Calculated properties

Q: What does r2SCAN meta-GGA give for LiHf₂AsS₃ (P1̄)?
A: The conventional cell volume is 299.2 Å³ and the number of atoms in the cell is 14.